DFT results

GaY4SbS9 (space group Aea2) was studied in DFT-r2SCAN, where its conventional cell volume equals 2652 Å³, its number of formula units Z equals 8 and its volume per atom equals 22.10 Å³.
Within SevenNet-0 (machine-learned potential), BaLaZnNbO6 (space group P1) is found to have a unit cell volume of 137.9 Å³ and a number of formula units Z of 1.
Within DFT-PBE, ordered Ta0.5Nb0.5C (space group P3m1) is found to have a unit-cell volume (12 atoms) of 135.2 Å³.
Within DFT-PBE, AlGaO3 (space group R3c) is found to have a unit cell volume (hexagonal axes) of 281.6 Å³ and a number of formula units Z of 6.